{"formula": "AcOAt", "sg": "P4/nmm, No. 129", "xc": "r2SCAN+rVV10", "formation energy [eV per atom]": -2.97}